DFT results

CaCl2-type PtO₂
functional: DFT (r2SCAN)
Debye velocity v_D: 3.17 km/s
highest acoustic velocity v_max over all propagation directions: 6.46 km/s
speed of the slowest acoustic mode in its slowest direction: 1.83 km/s
polycrystalline specific acoustic impedance ρv_L: 65.8 MRayl
Cahill minimum thermal conductivity κ_min at 300 K: 1.12 W/m-K

CaGe₂O₅ (space group P1̄, no. 2)
functional: DFT (r2SCAN)
Debye velocity v_D: 4.02 km/s
highest acoustic velocity v_max over all propagation directions: 8.01 km/s
speed of the slowest acoustic mode in its slowest direction: 2.18 km/s
polycrystalline specific acoustic impedance ρv_L: 32.8 MRayl
Cahill minimum thermal conductivity κ_min at 300 K: 1.26 W/m-K